{"compound": "Ba3Sn2P4", "space_group": "P21/c", "system": "oxygen substitutional on phosphorus, 4e site at (0.07, 0.68, 0.2), most favorable growth conditions for the defect", "method": "r²SCAN+rVV10 with HSE06 band edges", "remark": "further charges may be stable", "formation energy with Fermi level in mid gap [eV]": 1.70}
{"compound": "RhF3", "space_group": "R-3c", "system": "iron substitutional on rhodium, at the allowed chemical potentials that minimize its formation energy", "method": "r²SCAN with HSE06 band edges", "formation energy with Fermi level in mid gap [eV]": 0.21}
{"compound": "Hg2CdZnS4", "space_group": "I-42m", "system": "S vacancy, in the growth that favours it most", "method": "r²SCAN with HSE06 band edges", "remark": "further charges may be stable", "formation energy with Fermi level in mid gap [eV]": 0.97}
{"compound": "Si2ON2", "space_group": "Cmc21", "system": "chlorine substitutional on nitrogen, at the allowed chemical potentials that minimize its formation energy", "method": "r²SCAN with HSE06 band edges", "formation energy with Fermi level in mid gap [eV]": 5.02}
{"compound": "4H-SiC", "space_group": "P63mc", "system": "potassium substitutional on silicon, at (0, 0, 0) on Wyckoff site 2a, growth optimized to form this defect", "method": "r²SCAN with HSE06 band edges", "formation energy with Fermi level in mid gap [eV]": 9.22}
{"compound": "Ti(SeO3)2", "space_group": "P21/c", "system": "V on Ti's site, in the growth that favours it most", "method": "r²SCAN with HSE06 band edges", "formation energy with Fermi level in mid gap [eV]": 0.17}
{"compound": "Sr(NO3)2", "space_group": "Pa-3", "system": "hydrogen at an interstitial site, Δμ from equilibrium with the host's decomposition products", "method": "r²SCAN with HSE06 band edges", "remark": "further charges may be stable", "formation energy with Fermi level in mid gap [eV]": 2.57}
{"compound": "CaF2", "space_group": "Fm-3m", "system": "sulfur substitutional on fluorine, at the allowed chemical potentials that minimize its formation energy", "method": "r²SCAN with HSE06 band edges", "remark": "further charges may be stable", "formation energy with Fermi level in mid gap [eV]": 3.68}
{"compound": "tetragonal As2O5", "system": "germanium substitutional on arsenic, 4a position, fractional coordinates 0.1, 0.1, 0, equilibrated with the crystal's decomposition phases", "method": "r²SCAN with HSE06 band edges", "formation energy with Fermi level in mid gap [eV]": 1.47}
{"compound": "Na6CdCl8", "space_group": "Fm-3m", "system": "cadmium interstitial, at the allowed chemical potentials that minimize its formation energy", "method": "r²SCAN with HSE06 band edges", "remark": "further charges may be stable", "formation energy with Fermi level in mid gap [eV]": 0.26}
{"compound": "Zn2WO4", "space_group": "C2/c", "system": "F on O's site, site 8f at 0.15 0.29 0.68, in the growth that favours it most", "method": "r²SCAN with HSE06 band edges", "remark": "further charges may be stable", "formation energy with Fermi level in mid gap [eV]": 0.94}
{"compound": "Sr4Hf3SnO12", "space_group": "P-1", "system": "Hf vacancy, site 1b at 0 0 0.5, in the growth that favours it most", "method": "r²SCAN with HSE06 band edges", "formation energy with Fermi level in mid gap [eV]": 2.01}